DFT results

r2SCAN+rVV10 with HSE06 band edges gives O on Br's site in ZrNBr (R-3m) a (1+/0) thermodynamic transition level below the conduction band edge of 2.31 eV, a (0/1-) thermodynamic transition level above the valence band edge of 0.12 eV and a (0/1-) thermodynamic transition level below the conduction band edge of 2.25 eV.

r2SCAN with HSE06 band edges predicts that a Li interstitial in PoO2 (Fm-3m, no. 225) has a (1+/0) thermodynamic transition level below the conduction band edge of 0.00 eV.